{"compound": "MoHf2", "space_group": "I4/mmm", "method": "r²SCAN+rVV10", "unit cell volume (6 atoms) [Å³]": 117.5}
{"compound": "rock-salt CsF", "space_group": "Fm-3m", "method": "DFT-PBE", "volume of the unit cell (Z = 4) [Å³]": 228.9}
{"compound": "InBNSb", "space_group": "R3m", "method": "DFT-r2SCAN", "cell volume V (hexagonal axes) [Å³]": 207.9, "number of formula units Z": 3}
{"compound": "Sn2Ga2AgLiSe8", "space_group": "Imm2", "method": "DFT-r2SCAN", "conventional cell volume [Å³]": 673.3, "number of atoms in the cell": 28}
{"compound": "Nb4TiTaSi4", "space_group": "P4/m", "method": "DFT-HSE06", "unit cell volume (Z = 1) [Å³]": 154.9}
{"compound": "S2SiO6", "space_group": "P21/c", "method": "SevenNet-l3i5 (machine-learned potential)", "cell volume V [Å³]": 234.5, "number of formula units Z": 2, "volume per atom [Å³]": 13.03}
{"compound": "Hf4ZrAl3", "space_group": "P-6m2", "method": "SevenNet-0 (machine-learned potential)", "volume of the conventional unit cell (Z = 1) [Å³]": 161.5}
{"compound": "AlYLaZn", "space_group": "F-43m", "method": "AM05", "unit cell volume (16 atoms) [Å³]": 389.5}
{"compound": "Tl2RbF8", "space_group": "C2/m", "method": "DFT-r2SCAN", "volume of the unit cell [Å³]": 321.0, "number of formula units Z": 2}
{"compound": "InNb4C2P", "space_group": "P-6m2", "method": "DFT-HSE06", "unit cell volume (Z = 1) [Å³]": 116.4}
{"compound": "OsNaO3", "space_group": "Pnma", "method": "B3LYP", "cell volume V [Å³]": 221.0, "number of atoms in the cell": 20}
{"compound": "IrCuAl2", "space_group": "Cmme", "method": "DFT-PBE", "unit cell volume (16 atoms) [Å³]": 218.1}